First-principles data

Q: What does optB86b-vdW give for AlB3Sb3As (No. 8) (remark: doubtful: it includes the strain energy of another functional's geometry)?
A: The excess enthalpy over a mechanical mixture of Cm AlB3As4 and Cm AlB3Sb4 is 13.81 meV/atom.